Simulation summary

* Y4P3 (space group I4/mmm, #139): r²SCAN+rVV10 cell volume 350.8 Å³, number of formula units Z 2
* rock-salt HfC (space group Fm-3m): PET-OMAD-S (machine-learned potential) unit cell volume (8 atoms) 97.98 Å³, volume per atom 12.25 Å³